Computed values

Crystal & Symmetry & System & Method & Result \\
\hline
K3TiMn2Sb3Te & Cm & (010) surface & r²SCAN+rVV10 & surface ionization potential 3.03 eV \\
LaYO3 & P21/m & - & r2SCAN & lanthanum phonon band centre 137 cm-1; yttrium phonon band centre 208 cm-1; oxygen phonon band centre 372 cm-1 \\
ZnAgBaF$_{6}$ & C2, #5 & - & r2SCAN & θ$_{CW}$ 1.5 K \\
AlGa$_{2}$Te$_{3}$ & C2/m, #12 & at T = 300 K & r²SCAN+rVV10 & phonon frequency below which 50% of the heat is carried 36 cm-1; phonon frequency below which 90% of the heat is carried 77 cm-1 \\
Pa3PuN7 & Cmcm & - & r²SCAN shifted to the HSE06 gap & computed absorption edge offset above E$_{g}$ 0.34 eV; direct-transition absorption onset at α = 10 × 10⁴ cm⁻¹ 2.30 eV; 589 nm absorption coefficient due to k-conserving transitions 2.4 per μm; maximum theoretical PV efficiency for a 0.5-micrometer-thick absorber (direct absorption only) 22.2 % \\
Tc$_{3}$Ca$_{2}$O$_{8}$ & C2/m, #12 & - & r2SCAN & convex hull distance ΔE$_{hull}$ 29 meV/atom; cohesive energy per atom 5.74 eV atom⁻¹; crystal density 5.08 g/cm³ \\
CoPtSbO6 & P-31c & - & r2SCAN & average spin moment per Co atom including induced moments 3.99 Bohr magnetons \\
NaKRbSb(110) & F$\bar{4}$3m, #216 & film thickness 11.5 Å & HSE06 & computed energy band gap 0.80 eV \\
film of tetragonal TaTe$_{4}$(100) on orthorhombic Pd$_{3}$B(110) & - & - & r²SCAN+rVV10 & interface separation energy 1.52 J m-2; shortest distance across the interface 2.64 Å; contact potential difference V$_{CPD}$ -0.11 eV \\
Mo$_{2}$N & P$\bar{3}$1m, #162 & fixed Ta$_{2}$N cell & PBEsol & density of electronic states g(E) within roughly 0.2 eV on either side of the Fermi level 0.666 states/eV per atom \\
Zn$_{2}$Pd$_{8}$P & P4/mmm, #123 & Al incorporated on the Zn sublattice (Al$_{Zn}$), 1-in-8 replacement & PET-OMAD-S (machine-learned potential) & substitutional energy -1.34 eV \\
C$_{20}$H$_{16}$Br$_{2}$CuN$_{8}$S$_{2}$ & P$\bar{1}$, #2 & - & r²SCAN+rVV10 & convex hull distance ΔE$_{hull}$ 296 meV/atom; cohesive energy per atom 4.92 eV atom⁻¹; crystal density 1.98 g/cm³ \\